Simulation summary

Q: What does r2SCAN+rVV10 give for melt-quenched amorphous Si₀.₅₁P₀.₂₆Y₀.₂₃O₂.₀₁₅ (remark: a learned potential made the glass)?
A: The harmonic lattice specific heat CV at 500 K is 0.804 J/(g K) and the harmonic lattice specific heat CV at 600 K is 0.852 J/(g K).